## InLiSSe (P3m1)
DFT-r2SCAN results
unit-cell volume: 81.36 Å³
number of formula units Z: 1

## AgHoO2 (R-3m)
r²SCAN-L results
remark: not the ground state
unit-cell volume (hexagonal axes, Z = 3): 171.4 Å³
volume per atom: 14.29 Å³

## Zr3PtS6Se2 (P3m1)
rev-vdW-DF2 results
unit-cell volume: 271.4 Å³
number of formula units Z: 1
volume per atom: 22.62 Å³

## Ac2NI3 (C2/m)
vdW-DF-cx results
unit-cell volume (Z = 4): 846.2 Å³
volume per atom: 35.26 Å³

## Ge₃Si₂Zr (P3m1)
HISS+SOC results
unit-cell volume (12 atoms): 282.8 Å³

## KO3Cl phase II (R3m)
DFT-PBEsol results
unit-cell volume (hexagonal axes): 243.5 Å³
number of atoms in the cell: 15

## Ba₄CoNb₃O₁₂ (barium cobalt niobium oxide) (R-3m)
DFT-r2SCAN results
unit-cell volume (hexagonal axes, 120 atoms): 1650 Å³
volume per atom: 13.75 Å³

## Ba2SrIrS6 (Fm-3m)
DFT-PBEsol results
unit-cell volume (Z = 4): 1011 Å³
volume per atom: 25.27 Å³

## Ga₂SeSi (I-42d)
DFT (LDA) results
unit-cell volume (Z = 4): 364.5 Å³

## InAl3P4 (Amm2)
DFT-HSE06 results
unit-cell volume: 346.5 Å³
number of formula units Z: 2

## trirutile Bi₂MgO₆
r²SCAN+U results
unit-cell volume (18 atoms): 229.0 Å³

## BrI (Cmcm)
rev-vdW-DF2 results
unit-cell volume (8 atoms): 291.5 Å³

## CrCo₅Al₆ intermetallic (Cmmm)
DFT-r2SCAN results
unit-cell volume (24 atoms): 284.4 Å³

## La₂ScO₂ (lanthanum scandium oxide) (I4/mmm)
SevenNet-l3i5 (machine-learned potential) results
unit-cell volume: 277.5 Å³
number of formula units Z: 2

## SiSn (P-3m1)
PET-MAD-S 1.6 (machine-learned potential) results
unit-cell volume: 325.5 Å³
number of formula units Z: 6

## AgNiO₂ (silver nickel oxide) (P2₁/m)
DFT-r2SCAN results
unit-cell volume (16 atoms): 186.2 Å³
volume per atom: 11.64 Å³